DFT results

With r2SCAN+rVV10, we obtain for AuIn5Se8 (space group P-42m) a volume of the conventional unit cell of 391.4 Å³, a number of atoms in the cell of 14 and a volume per atom of 27.96 Å³. Calculations on GeSc2Te4 (space group #119) with CHGNet 0.3.0 (machine-learned potential) yield a volume of the conventional unit cell of 407.9 Å³ and a number of formula units Z of 2. With PET-OMat-S (machine-learned potential), we obtain for Ti2Zr3Ge3 (space group #193) a volume of the conventional unit cell (Z = 2) of 292.2 Å³. With DFT (PBEsol), we obtain for BaAu3Ge (space group I4mm) a volume of the conventional unit cell (Z = 2) of 226.9 Å³. With r2SCAN+rVV10, we obtain for NaAlTe2 (space group Fdd2) a volume of the conventional unit cell of 1005 Å³ and a number of atoms in the cell of 32. With MS1, we obtain for zinc-blende lead sulfide a volume of the conventional unit cell (Z = 4) of 289.9 Å³ and a volume per atom of 36.24 Å³. With HSE06 hybrid DFT, we obtain for SnCuPdLu (space group #216) a volume of the conventional unit cell (Z = 4) of 290.9 Å³. With r2SCAN+SOC, we obtain for Mg3AuGa3Ge2 (space group P-62m) a volume of the conventional unit cell (9 atoms) of 163.3 Å³. Calculations on Ga8Mg (space group #139) with HSE06 hybrid DFT yield a volume of the conventional unit cell (Z = 2) of 332.5 Å³. With PET-OMat-S (machine-learned potential), we obtain for MoGeO4 (space group #109) a volume of the conventional unit cell (Z = 4) of 260.7 Å³. With rigid-ion Morse (force field), we obtain for reidite (zirconium silicate) a volume of the conventional unit cell (24 atoms) of 238.5 Å³. Calculations on Ta2Te3Se (space group P-3m1) with rVV10 yield a volume of the conventional unit cell of 323.9 Å³ and a number of atoms in the cell of 12. Calculations on Ge3As4 (space group P-43m) with r2SCAN+SOC yield a volume of the conventional unit cell of 163.2 Å³ and a number of formula units Z of 1. Calculations on lithium metatitanate (Li2TiO3) (space group #15) with r2SCAN+U yield a volume of the conventional unit cell of 206.9 Å³ and a number of atoms in the cell of 24. With DFT (PBEsol), we obtain for Ta3Mn8Zn (space group P3m1) a volume of the conventional unit cell (Z = 1) of 148.4 Å³. With r2SCAN meta-GGA, we obtain for Al3Pt4Ca2Si (space group #115) a volume of the conventional unit cell (10 atoms) of 181.8 Å³. Calculations on TiNa2TeO6 (space group #146) with HSE06 hybrid DFT yield a volume of the conventional unit cell (hexagonal axes, 30 atoms) of 373.2 Å³. With r2SCAN meta-GGA, we obtain for AgPd2Mg4 (space group #166) a volume of the conventional unit cell (hexagonal axes) of 382.6 Å³, a number of formula units Z of 3 and a volume per atom of 18.22 Å³. With r2SCAN meta-GGA, we obtain for NaKP6 (space group #1) a volume of the conventional unit cell of 632.4 Å³ and a number of formula units Z of 3. Calculations on rhodium(III) oxide (Rh2O3) (space group #167) with PET-OMAD-S+D3(BJ) (machine-learned potential) yield a volume of the conventional unit cell (hexagonal axes, Z = 6) of 307.9 Å³ and a volume per atom of 10.26 Å³. Calculations on cobalt disilicide (CoSi2) (space group #58) with DFT (PBEsol) yield a volume of the conventional unit cell (6 atoms) of 78.37 Å³. Calculations on Mo4AsP7 (space group #156) with r2SCAN meta-GGA yield a volume of the conventional unit cell (12 atoms) of 200.6 Å³. With r2SCAN+rVV10, we obtain for GaHg5P2O (space group #129) a volume of the conventional unit cell (18 atoms) of 372.8 Å³. Calculations on InTe2 (space group #164) with r2SCAN+rVV10 yield a volume of the conventional unit cell of 90.18 Å³ and a number of formula units Z of 1. With r2SCAN meta-GGA, we obtain for zinc-blende HfC (space group F-43m) a volume of the conventional unit cell (8 atoms) of 127.5 Å³. Calculations on Ti3C (space group #71) with r2SCAN meta-GGA yield a volume of the conventional unit cell (8 atoms) of 116.9 Å³. Calculations on Zn5CdTe6 (space group #115) with r2SCAN meta-GGA yield a volume of the conventional unit cell (12 atoms) of 355.4 Å³. With r2SCAN meta-GGA, we obtain for Zn2Mg4La (space group #136) a volume of the conventional unit cell (14 atoms) of 315.0 Å³. Calculations on NiMgGe2O6 (space group #15) with r2SCAN+U yield a volume of the conventional unit cell (40 atoms) of 432.4 Å³. With vdW-DF-cx, we obtain for Mg3Sb2As4 (space group P-43m) a volume of the conventional unit cell (9 atoms) of 258.9 Å³. Calculations on magnesium pyrovanadate (Mg2V2O7) (space group #15) with r2SCAN+rVV10 yield a volume of the conventional unit cell (44 atoms) of 571.6 Å³. Calculations on Mg3BIn (space group #221) with MACE-MPA-0 (machine-learned potential) yield a volume of the conventional unit cell (5 atoms) of 97.09 Å³ and a volume per atom of 19.42 Å³.